Computed values

## 2H-MoSe2 [P63/mmc], Mo 3d core level, reference: molybdenum, in space group 229
r2SCAN meta-GGA results
binding energy from the valence band top: 228.24 eV
binding energy shift: 0.34 eV
initial state part of the shift: 0.21 eV
screening part of the shift: 0.13 eV

## B-V2O5 [C2/c], O 1s core level, reference: IrO2, in space group 136
r2SCAN meta-GGA results
binding energy from the valence band top: 527.89 eV
binding energy shift: -2.11 eV
initial state part of the shift: -2.67 eV
screening part of the shift: 0.56 eV

## barium zinc oxide [P3121], inner-shell 2p3/2 electrons of Zn atoms
HSE06 hybrid DFT results
binding energy from the valence band top: 1016.43 eV

## Pb3SnTe4 [P4/mmm], inner-shell 3d electrons of Te atoms, reference: NiTe2, in space group 164
r2SCAN meta-GGA results
binding energy from the valence band top: 572.35 eV
binding energy shift: -0.27 eV
initial state part of the shift: -0.75 eV
screening part of the shift: 0.47 eV